[HSE06 hybrid DFT] melt-quenched amorphous Hf2Si2N2O5, Pb replacing Hf (Pb_Hf), average over sites (remark: this method failed its lab check in oxides; a learned potential made the glass): effective U for charge state -1 = -0.45 eV
[GGA-PBEsol] HfZnO3 in R3c, rhombohedral: min. optical phonon freq. at Γ (imag. as negative) = 84.39 cm⁻¹
[r2SCAN+D3] antiferroelectric KCN (remark: in the model cell's axes, which needn't be the real crystal's): C11 = 29.0 GPa, C12 = 3.4 GPa, C13 = 22.4 GPa, C33 = 42.5 GPa, C44 = 3.2 GPa, C66 = 4.2 GPa
[r2SCAN+U] Mn3Sr5O12F in P6_3/m, hexagonal: Mn 3d orbital occupancy per atom = 4.8, centroid of the occupied Mn 3d PDOS (E_VBM = 0) = -4.38 eV, O 2p orbital occupancy per atom = 5.0, centroid of the occupied O 2p PDOS (E_VBM = 0) = -2.94 eV, F 2p orbital occupancy per atom = 5.8, centroid of the occupied F 2p PDOS (E_VBM = 0) = -3.61 eV
[linear response in r2SCAN] In4AgBa in Cmcm, orthorhombic: electron-phonon coupling constant λ = 0.60
[HSE06 hybrid DFT] BiCs3Te3 in Pnma, orthorhombic: theoretical smallest direct gap = 1.73 eV, theoretical E_gap with SO coupling = 1.38 eV
[r2SCAN meta-GGA] Pt2PdCa5 in I4/mcm, tetragonal: incompressibility = 46 GPa
[PET-OMat-S+D3(BJ) (machine-learned potential)] Sn2SiS2Se4 in P3m1, trigonal, at a pressure of 2 GPa: min. optical phonon freq. at Γ (imag. as negative) = 26.55 cm⁻¹